DFT results

compound & symmetry & case & observed & method & remark & result \\
\hline
calcium beryllium fluoride (CaBeF$_4$) & No. 141 & - & - & DFT-r2SCAN & - & bulk modulus 81 GPa \\
Pd-Tl-Pb compound PdTl$_6$Pb & No. 87 & - & - & DFT-r2SCAN & - & net magnetization 0.00 Bohr magnetons per atom \\
zinc-blende CdS & F-43m & -0.75% biaxial strain in the (111) plane & unstrained CdS (P63mc): Poisson's ratio = 0.38, longitudinal speed of sound = 4.5 km/s (300 K); unstrained CdS (hexagonal, class 6mm, P63mc): transverse speed of sound = 1800 m/s (piezoelectrically stiffened shear mode v4D); unstrained CdS (wurtzite, P63mc): Debye temperature = 215 K (calorimetric, low-temperature limit) & DFT-PBEsol & - & Poisson's ratio (Voigt–Reuss–Hill average) 0.377; polycrystalline longitudinal sound velocity 4.214 km/s; polycrystalline transverse sound velocity 1.875 km/s; Debye temperature derived from elastic moduli 216.6 K \\
HfSi$_2$O$_6$ & No. 5 & - & - & DFT (LDA) & - & calculated E$_{gap}$ 4.80 eV \\
sodium calcium arsenide (NaCaAs) & No. 189 & - & - & DFT-HSE06 & - & calculated E$_{gap}$ 1.59 eV \\
Ge$_2$SiC & No. 115 & -3% biaxial strain in the (001) plane & - & GFN1-xTB (tight binding) & - & electronic density of states near the Fermi level (within about 0.2 eV) 0.133 states/eV per atom; strain-induced change in total energy 17.32 meV/atom; mean in-plane stress (negative in compression) -5.239 GPa \\
rhombohedral SbI$_3$ & - & isolated sheet, 2 layers & - & DFT (LDA) & - & cleavage energy E$_{cl}$ 0.15 J/m² \\
barium copper arsenide (BaCu$_2$As$_2$) & No. 139 & - & - & r2SCAN+rVV10 & - & average volume per atom 20.4 Å³ per atom \\
double perovskite Sr$_2$CuOsO$_6$ & - & - & - & DFT-r2SCAN & - & density 7.10 g/cm3; E$_{coh}$ 5.23 eV atom⁻¹; DOS(E$_F$) 0.46 per eV per atom \\
otavite (CdCO3) & R-3c & - & - & DFT-PBEsol & - & highest Γ-point phonon frequency of the simulation cell 1389 cm^-1 \\
potassium cadmium phosphide (K$_4$CdP$_2$) & No. 166 & - & - & DFT-PBEsol & doubtful & static k value 8.5 \\
silver bismuth iodide (AgBiI$_4$) & No. 10 & - & - & HSE06+D3 & - & ΔH$_f$ -0.40 eV atom⁻¹ \\
NaNiRuO4 & P-1 & - & - & DFT-r2SCAN & - & density 4.83 g/cm3; formation energy with respect to competing phases 13 meV/atom; E$_{coh}$ 4.67 eV atom⁻¹ \\
Os-Ga compound OsGa$_2$ & No. 70 & - & - & r2SCAN+rVV10 & - & ΔH$_f$ -0.21 eV atom⁻¹ \\
Cu2MoSe4 & I-42m & - & - & r2SCAN+rVV10, averaged at 300 K & - & direction-averaged hole mass 0.952 m0 \\
scandium nickel boride (ScNi$_2$B$_2$) & No. 139 & - & - & r2SCAN+rVV10 & - & ΔH$_f$ -0.62 eV atom⁻¹ \\